Computed values

| crystal | symmetry | case | functional | remark | result |
|---|---|---|---|---|---|
| tetragonal CeCo9Ge4 | I4/mcm, #140 | - | r2SCAN | - | Ce 5d projected DOS at the Fermi level (states/eV per Ce atom) 0.39; Ce 4f projected DOS at the Fermi level (states/eV per Ce atom) 1.76; Co 3d projected DOS at the Fermi level (states/eV per Co atom) 0.62; Ge 4s projected DOS at the Fermi level (states/eV per Ge atom) 0.032; Ge 4p projected DOS at the Fermi level (states/eV per Ge atom) 0.27 |
| Bi(TeO3)F | Pca21 | - | r2SCAN | - | peak center of the strongest Raman line 56 cm⁻¹; percentage contribution of the strongest mode to the total integrated Raman intensity 29; absolute Raman efficiency of the dominant peak 730 ×10⁻⁹ per cm per sr; total Raman efficiency S$_{tot}$ 2600 ×10⁻⁹ per cm per sr; average high-frequency dielectric constant ε$_∞$ 4.60 |
| Bi3AsS2Te4 | R3m | - | rev-vdW-DF2 | doubtful: the gap is so narrow that the bands may be inverted | CBM effective mass 0.12 mₑ |
| SrZrN$_2$ | R-3m | - | HSE06 | - | calculated band-gap energy 1.16 eV |
| Ca$_2$NiCu | Amm2 | - | r2SCAN | - | heat of formation -0.08 eV atom⁻¹ |
| Rh$_3$PdB$_2$ | C2/m | - | r2SCAN | - | intraband plasma frequency 3.86 eV; rms band velocity at the Fermi level 3.42 ×10⁵ m/s; ρ$_{0λ}$ product 12.3 ×10⁻¹⁶ Ω m²; smallest intraband plasma frequency 3.49 eV; largest principal value of ω$_p$ 4.18 eV; figure of merit ρλ along the optimal transport axis 11.0 ×10⁻¹⁶ Ω m² |
| Ce$_9$Ni$_{26}$P$_{12}$ | P-6m2 | - | HSE06 | - | magnitude of the largest Ce magnetic moment within atomic spheres 1.03 Bohr magnetons; magnitude of the largest Ni magnetic moment within atomic spheres 0.79 Bohr magnetons |
| La2W2O9 | P-1 | O vacancy, site 2i at 0.18 0.53 0.9 | r2SCAN with HSE06 band edges | further charges may be stable | zero-phonon energy for hole capture at a centre of charge +1 3.46 eV; Franck–Condon shift for hole capture at charge +1 1.63 eV; avg. phonon energy (h⁺ capture at q = +1) 54 meV; classical activation energy for non-radiative capture of a hole by the defect with charge +1 0.52 eV; photoluminescence peak energy for radiative recombination of a valence-band hole with the defect in charge state +1 1.83 eV; photoluminescence linewidth at 300 K for recombination of a valence-band hole with the defect in charge state +1 0.79 eV |
| ZnNbF6 | P-1 | - | r2SCAN | - | saturation magnetic polarisation J$_s$ 0.11 T |
| BaZnGa$_2$Al | I-4m2 | - | HSE06 | - | bulk modulus 53 GPa |
| ordered Ga$_{0.5}$Al$_{0.5}$N | P3m1 | - | RPA@r2SCAN | - | energy relative to the P-4m2 phase -12.04 meV per atom |
| palladium(IV) fluoride (PdF$_4$) | Fdd2 | hole transport | HSE06 + SOC | The holes are so heavy that they may hop rather than move in bands, which the calculation assumes | peak thermoelectric power factor per relaxation time at 300 K 11 ×10¹⁰ W/(m K² s); peak thermoelectric power factor per relaxation time at 600 K 15 ×10¹⁰ W/(m K² s); peak thermoelectric power factor per relaxation time at 900 K 16 ×10¹⁰ W/(m K² s) |